Computed values

[r2SCAN with HSE06 band edges] zircon-type lutetium orthovanadate in I4_1/amd, no. 141, nitrogen dopant on an oxygen site: (+/0) donor level above the valence band = 1.38 eV, (+/0) donor level below the conduction band = 3.10 eV, (0/−) acceptor level above the valence band = 2.26 eV, (0/−) acceptor level below the conduction band = 2.22 eV
[r2SCAN+rVV10] Zn4Sb2Te3 in I4_1/amd, no. 141: net magnetic moment μ = 0.0 μB per atom
[r2SCAN+rVV10] MgInAlSe4 in I-4, no. 82, at T = 600 K: lattice thermal conductivity κL in the a direction = 2.2 W m⁻¹ K⁻¹, κ_lat (b axis) = 2.2 W m⁻¹ K⁻¹, lattice thermal conductivity along [001] = 3.3 W m⁻¹ K⁻¹
[r2SCAN] CaSiP2 in I-42d: atomic volume = 22 Å3/atom
[r2SCAN] CsCuO in Cmcm, no. 63: softest optical mode frequency at q = 0 (negative if unstable) = 44.63 1/cm, Tr(κL)/3 at 300 K = 1.439 W m⁻¹ K⁻¹, directionally averaged lattice thermal conductivity at 300 K without isotope scattering = 1.453 W m⁻¹ K⁻¹
[r2SCAN] VMnRu2 in Fm-3m, no. 225 (remark: metallic, and in good metals electrons carry most of the heat): ratio of bulk modulus to shear modulus = 2.16, vl = 6.37 km/s, transverse sound velocity = 3.41 km/s, average elastic wave velocity vm = 3.81 km/s, θD = 477 K, glass limit of κ_lat = 1.3 W m⁻¹ K⁻¹
[r2SCAN+U] BaDyFe4O7 in P1 (remark: 4f levels left out; 4f moments left out): calculated derivative of the smallest direct gap with respect to ln V = 0.43 eV, volume scaling exponent of the magnetic moment = 0.10, bulk modulus under hydrostatic loading = 108 GPa
[r2SCAN+rVV10] K2YInCl6 in R3, no. 146: energy above the ground-state hull = 66 meV/atom, E_coh = 3.86 eV per atom, density ρ = 2.55 g/cm3
[r2SCAN+rVV10] La2Th3(110) surface in Immm, no. 71: workfunction = 3.5 eV
[r2SCAN] Fe3Si in Fm-3m: number of 3d electrons per iron atom in filled states = 6.9, occupied Fe 3d band center relative to the Fermi level = -2.51 eV, number of 3p electrons per silicon atom in filled states = 3.2, occupied Si 3p band center relative to the Fermi level = -4.75 eV
[r2SCAN] Fe4Rh3 in I4/mmm, no. 139: 400–700 nm absorption cross section per volume of a sphere in water in the small-particle limit = 12 μm²/μm³, 700–1350 nm absorption cross section per volume of a sphere in water in the small-particle limit = 3.9 μm²/μm³
[r2SCAN] TiV3Ga2C2 in P3m1, no. 156: a-axis plasma energy = 3.3 eV, plasma frequency ωp along c = 2.2 eV
[r2SCAN] LiB5O7(OH)2 in P2_1/c, no. 14: m*h,b = 7.7 m_0, hole effective mass at 2° from the a* axis = 20 m_0
[r2SCAN] WFeP in Pnma, no. 62: ħω_p = 1.33 eV, Fermi velocity vF (rms) = 1.41 ×10⁵ m/s, product of resistivity and mean free path = 45.1 ×10⁻¹⁶ Ω m², min. plasma freq. = 1.16 eV, highest plasma frequency ωp in any direction = 1.53 eV, resistivity scaling figure of merit ρλ for the best axis = 41.4 ×10⁻¹⁶ Ω m²
[r2SCAN+rVV10] Pt2Te3 in R-3m, no. 166: N(EF) = 0.26 per eV per atom
[r2SCAN] LaRhPtGa2 in P4/nmm, no. 129: 450 nm reflectance = 51 %, 550 nm reflectance = 52 %, 633 nm reflectance = 54 %, 650 nm reflectance = 55 %